First-principles data

Compound & Symmetry & Case & Method & Remark & ΔH_f (E_F = E_VBM + E_g/2) [eV] \\
\hline
triclinic K3Ge(OH)S3·H2O & P-1 & F atom occupying a S lattice site, Wyckoff position 2i (0.16, 0.89, 0.74), chemical potentials set by the decomposition products & r²SCAN with HSE06 band edges & - & 1.17 \\
tetragonal Li2SrGeS4 & I-42m & vacancy on the Sr sublattice, Δμ at the growth limit of lowest defect ΔH_f & r²SCAN with HSE06 band edges & further charges may be stable & 0.81 \\